Compound; Space group; Theory; vib. entropy (50 K) [J/(mol K)]; vib. entropy (100 K) [J/(mol K)]; vib. entropy (200 K) [J/(mol K)]; vib. entropy (298 K) [J/(mol K)]; vib. entropy (600 K) [J/(mol K)]; vib. entropy (1000 K) [J/(mol K)]; measured
SrMgP₂O₇; P2₁/c; DFT-r2SCAN; 12; 46; 121; 184; 331; 459; -
TiPtSi; Pnma; DFT-r2SCAN; 6.0; 23.1; 56.1; 81.3; 130.2; 167.7; -
Cs₃SbO₃; P2₁3; r2SCAN+rVV10; 55.3; 123.2; 212.8; 273.0; 387.1; 474.6; -
CuS2O6F2; P-1; r2SCAN+rVV10; 24; 69; 148; 213; 360; 486; -
ScO₂; C2/m; DFT-r2SCAN; 0.9; 6.0; 24.9; 44.1; 87.9; 124.2; -
Zr₂FePdBi₂; I4̄2d; DFT-r2SCAN; 23.4; 75.6; 159.0; 214.8; 316.8; 392.4; -
ordered Ga₀.₅Al₀.₅BO₃; R3̄; DFT-r2SCAN; 1.0; 6.5; 29.0; 53.5; 115.5; 171.5; -
CaBiGaB₂O₇; Cmm2; DFT-r2SCAN; 14; 50; 128; 198; 361; 502; -
2H-SiC; -; DFT-r2SCAN; 0.2; 1.4; 7.8; 16.2; 40.6; 63.2; SiC (hexagonal α, P63mc): standard entropy = 16.48 J/(mol K) (298 K)
RbCrV2O7; P2/c; r2SCAN+U; 16; 54; 136; 208; 367; 499; -
KYS2; R-3m; r2SCAN+rVV10; 9.6; 38.0; 89.2; 124.8; 192.0; 242.4; -
BaGa₂GeSe₆; P1; r2SCAN+rVV10; 67; 161; 299; 391; 560; 687; -
MnGa₂TeSe₃; P1; r2SCAN+rVV10; 39.2; 102.2; 198.1; 262.5; 381.5; 469.7; -
CdZn3Se4; P-4m2; r2SCAN+rVV10; 44.8; 116.0; 227.2; 301.6; 437.6; 538.4; -
Sc₂CO; R3̄m; DFT-r2SCAN; 1.2; 9.6; 39.2; 66.8; 127.6; 176.4; -
BaAgScTe₃; Cmcm; r2SCAN+rVV10; 51.6; 123.0; 216.0; 273.6; 377.4; 453.6; -